Crystal & Symmetry & Functional & Result \\
\hline
damaraite (Pb3O2(OH)Cl) & - & r2SCAN+rVV10 shifted to the HSE06 gap & refractive index at 589 nm (along a) 2.29; refractive index at 589 nm (along b) 2.34; refractive index at 589 nm (along c) 2.33 \\
BaThWN4 (barium thorium tungsten nitride) & P21/m & r2SCAN shifted to the HSE06 gap & refractive index at 589 nm (nearly perpendicular to the ab plane) 2.41; refractive index at 589 nm (along b) 2.42; refractive index at 589 nm (at 5° from a) 2.60 \\